TaRh (P4/nmm) was studied in PBEsol, where its unit cell volume equals 63.03 Å³ and its number of atoms in the cell equals 4.